{"formula": "orthorhombic strontium bismuth tantalum oxide", "sg": "Aea2", "case": "Bi vacancy defect", "xc": "r2SCAN with HSE06 band edges", "remark": "By its imaginary polar vibration the perfect crystal would distort at 0 K, and these numbers are for the undistorted form", "no-phonon line energy for hole trapping by the defect in charge state 0 [eV]": 1.93, "classical hole capture barrier from the configuration coordinate diagram (initial charge 0) [eV]": 0.11}
{"formula": "tetragonal ordered Mg0.5Cd0.5Se", "sg": "P-4m2", "case": "Cd vacancy defect", "xc": "r2SCAN+rVV10 with HSE06 band edges", "ZPL position for electron capture by a center of charge -1 [eV]": 0.97, "relaxation energy E_rel (electron capture, initial charge -1) [eV]": 0.52, "mean phonon energy of the q → q − 1 electron-capture transition with q = -1 [meV]": 23, "Huang–Rhys factor S (lower bound, electron capture, q = -1)": 22.4, "classical nonradiative multiphonon (NMP) barrier for electron capture in charge state -1 [eV]": 0.10, "Eem (radiative e⁻ capture, initial charge -1) [eV]": 0.45}